Calculated properties

Within r²SCAN+rVV10, Y6Sb3AsS2 [C2/m] is found to have a mean atoms-in-molecules (AIM) charge on Y of 1.75 e, a mean atoms-in-molecules (AIM) charge on Sb of -1.77 e, a mean atoms-in-molecules (AIM) charge on As of -1.96 e and a mean atoms-in-molecules (AIM) charge on S of -1.61 e. ZnCoPO₅H [P1̄] was studied in r²SCAN+U, where its mean atoms-in-molecules (AIM) charge on Zn equals 1.39 e, its mean atoms-in-molecules (AIM) charge on Co equals 1.47 e, its mean atoms-in-molecules (AIM) charge on H equals 0.62 e, its mean atoms-in-molecules (AIM) charge on P equals 3.88 e and its mean atoms-in-molecules (AIM) charge on O equals -1.47 e. Within r²SCAN, Sn₃GaRh₄La₂ [P4̄m2] is found to have a mean atoms-in-molecules (AIM) charge on La of 1.61 e, a mean atoms-in-molecules (AIM) charge on Rh of -1.00 e, a mean atoms-in-molecules (AIM) charge on Ga of 0.18 e and a mean atoms-in-molecules (AIM) charge on Sn of 0.20 e. Within r²SCAN, AlLiK₂P₂ [Ibam] is found to have a mean atoms-in-molecules (AIM) charge on K of 0.75 e, a mean atoms-in-molecules (AIM) charge on Li of 0.87 e, a mean atoms-in-molecules (AIM) charge on Al of 2.12 e and a mean atoms-in-molecules (AIM) charge on P of -2.24 e.